DFT results

In3AlPSb3 (space group Amm2, #38) by r2SCAN meta-GGA → atomic volume 31 Å3/atom
SbI3Cl8 (space group P-1, #2) by r²SCAN+rVV10 → electron DOS mass m_de 3.7 m₀, effective density of states at the conduction band edge at 300 K 1.8e+20 cm^-3, spacing of the two lowest CBs 0.54 eV, effective mass of a hole (m*_h) 3.4 m₀, m_h* (DOS) 5.3 m₀, valence band effective density of states N_v at 300 K 3.1e+20 cm^-3
CaZn2Sb2 (space group P-3m1, #164), Al at the Zn position by r²SCAN+rVV10 with HSE06 band edges (remark: further charges may be stable) → trap level E_t − E_v (1+/0) 0.50 eV, trap depth E_c − E_t (1+/0) 0.01 eV
Sr2Pt (space group Pnnm, #58) by r2SCAN meta-GGA → average atomic basin volume of strontium from Bader analysis 28.1 Å³, average atomic basin volume of platinum from Bader analysis 57.0 Å³